Cs2K2CdP2 (R-3m) was studied in r2SCAN+rVV10, where its total spin moment per formula unit equals 0.00 μB.
Within HSEsol, Rb8Na16Sb7PSe32 (I-42m) is found to have a total spin moment of 0.00 μB per formula unit.
Hf6Pd7Al16 (#225) was studied in r²SCAN, where its total spin moment per formula unit equals 0.00 μB.
Within r²SCAN, BaV3O6 (R3m) (remark: another spin order may be lower) is found to have a total spin moment of 4.99 μB/formula unit.
Y3InS6 (#206) was studied in r²SCAN, where its net magnetisation equals 0.00 μB per formula unit.
Within r2SCAN+U, Na2SrWF8 (#47) is found to have a magnetic moment of 2.00 μB/formula unit.
Cs2Zn3SnTe6 (#15) was studied in r2SCAN+rVV10, where its net magnetic moment equals 0.00 μB/formula unit.
Within r²SCAN, Sc10Ga3Ge3 (#189) is found to have a net magnetisation of 0.47 μB per formula unit.
Within r2SCAN+U, NpSnF6 (#225) is found to have a magnetic moment of 0.00 μB/formula unit.
Within PBE, Cs6Al4O9 (#166) is found to have a magnetic moment of 0.00 μB per formula unit.
Within r2SCAN+rVV10, Cs4Pr6OsI13 (#12) (remark: 4f moments left out; the magnetic order is undecided) is found to have a net moment of 1.00 μB/formula unit.
stannum indium sulfide (#160) was studied in r2SCAN+rVV10, where its magnetic moment per formula unit equals 0.00 μB.